Simulation summary

We ran r2SCAN with HSE06 band edges on Cu on CdSe(000-1) (remark: this method failed a lab check: a barrier's change between two contacts on one III–V crystal; this method failed a lab check: a barrier's change between two nitrides or other such compounds on Si or Ge) and found that its electron injection barrier is -0.15 eV and its hole injection barrier is 1.56 eV. Experimentally, Cu on CdSe has a Schottky barrier for electrons of 0.33 eV (300 K, n-type, highest reported value). When Fm-3m LaTe(100) on P-4m2 AlGaAs2(001) [zincblende (100)] is calculated with r2SCAN+rVV10 with HSE06 band edges (remark: this method failed a lab check: a barrier's change between two metals on one substrate), the electron injection barrier is 0.85 eV and the hole injection barrier is 0.90 eV. When orthorhombic InS(010) covered by cubic TiW(111) [bcc (111)] is calculated with r2SCAN+rVV10 with HSE06 band edges (remark: this method failed a lab check: a barrier's change between two metals on one substrate), the electron injection barrier is 0.543 eV and the hole injection barrier is 1.35 eV. When an Ag(111) coating on BAs(110) is calculated with r2SCAN+rVV10 with HSE06 band edges, the electron injection barrier is 1.54 eV. We ran DFT (r2SCAN) on TiSi(111)/Si(001) interface with In substituted for Si (1.12×10¹⁴ cm⁻²) (remark: a nearly equal site gives another shift; an idealized interface; this method failed its lab check) and found that its n-type Schottky barrier height is 0.53 eV and its ΦBp is 0.25 eV. When an Ag(001) coating on YF3(010) is calculated with r2SCAN+rVV10 with HSE06 band edges, the electron injection barrier is 3.48 eV. When a Ru(10-11) contact to 1L MoSSe (S side down) is calculated with r2SCAN+rVV10 with HSE06 band edges (remark: this method failed a lab check: a barrier's change between two contacts, against spectra), the electron injection barrier is 0.756 eV and the hole injection barrier is 1.191 eV. When Rh on InAlAs2(001) is calculated with r2SCAN with HSE06 band edges (remark: this method failed a lab check: a barrier's change between two contacts on one III–V crystal; this method failed a lab check: a barrier's change between two nitrides or other such compounds on Si or Ge), the electron injection barrier is 0.818 eV and the hole injection barrier is 0.542 eV. When trigonal SrGeTeO6(11-20) covered by cubic VRh3(111) is calculated with r2SCAN+rVV10 with HSE06 band edges (remark: this method failed a lab check: a barrier's change between two metals on one substrate), the electron injection barrier is 1.44 eV and the hole injection barrier is 3.81 eV. When rhombohedral Cs2O(0001) covered by cubic LaPd3(100) is calculated with r2SCAN+rVV10 with HSE06 band edges (remark: this method failed a lab check: a barrier's change between two metals on one substrate), the electron injection barrier is 1.67 eV and the hole injection barrier is 0.60 eV. When cubic BP(100) covered by cubic TiN(100) is calculated with r2SCAN+rVV10 with HSE06 band edges (remark: this method failed a lab check: a barrier's change between two metals on one substrate), the electron injection barrier is 1.19 eV and the hole injection barrier is 0.755 eV. When a Ba(110) coating on SrHfO3(001) is calculated with r2SCAN+rVV10 with HSE06 band edges, the electron injection barrier is 0.94 eV. We ran r2SCAN with HSE06 band edges on the Pd3Pb/Si(111) interface (remark: this method failed its lab check) and found that its electron injection barrier is 0.56 eV and its hole injection barrier is 0.55 eV. When the NiP/ZnO(000-1) interface is calculated with r2SCAN with HSE06 band edges (remark: this method failed its lab check), the electron injection barrier is -0.05 eV and the hole injection barrier is 2.55 eV. When Nb0.6P0.4O2.5/4H-SiC is calculated with r2SCAN with hybrid band edges (remark: a learned potential made the glass; this method failed a lab check: barrier for electrons), the electron barrier height is 0.625 eV. We ran r2SCAN+rVV10 with HSE06 band edges on an Os(0001) coating on CaF2(111) and found that its electron injection barrier is 3.98 eV. When the CoSi2/Si(110) interface is calculated with r2SCAN with HSE06 band edges (remark: this method failed a lab check: a barrier's change on adding atoms), the electron injection barrier is 0.546 eV and the hole injection barrier is 0.573 eV. In experiments on CoSi2 on Si, the Schottky barrier for electrons is 0.65 eV (film, (111) face, n-type, epitaxial single-crystal CoSi2, I-V) and the Schottky barrier for holes is 0.43 eV (low-doped p-type). We ran r2SCAN with HSE06 band edges on the YPd3/Ge(111) interface (remark: this method failed its lab check) and found that its electron injection barrier is 0.52 eV and its hole injection barrier is 0.13 eV. When Nb0.9Hf0.1O2.45/GaN is calculated with r2SCAN with hybrid band edges (remark: a learned potential made the glass; this method failed a lab check: barrier for electrons), the electron barrier height is 0.865 eV. When hexagonal AlN(11-20) covered by hexagonal TaB2(0001), coincidence cell 3 is calculated with r2SCAN+rVV10 with HSE06 band edges (remark: this method failed a lab check: a barrier's change between two metals on one substrate), the electron injection barrier is 2.20 eV and the hole injection barrier is 3.45 eV. When cubic In2O3(110) covered by orthorhombic NiB(010) is calculated with r2SCAN+rVV10 with HSE06 band edges (remark: this method failed a lab check: a barrier's change between two metals on one substrate), the electron injection barrier is 0.168 eV and the hole injection barrier is 2.44 eV. We ran DFT (r2SCAN) on substitutional Sn on the Ga site at the As-terminated Al(001)/GaAs(001) interface (1.56×10¹⁴ cm⁻²) (remark: the Fermi level reaches a band edge; an idealized interface; this method failed its lab check on Si and Ge) and found that its n-type Schottky barrier height is 0.00 eV and its ΦBp is 0.96 eV. When tetragonal HfSiO4(110) covered by cubic TiC(100) is calculated with r2SCAN+rVV10 with HSE06 band edges (remark: this method failed a lab check: a barrier's change between two metals on one substrate), the electron injection barrier is 2.79 eV and the hole injection barrier is 4.50 eV. We ran r2SCAN+rVV10 with HSE06 band edges on an Os(0001) coating on Si2N2O(110) and found that its electron injection barrier is 4.16 eV.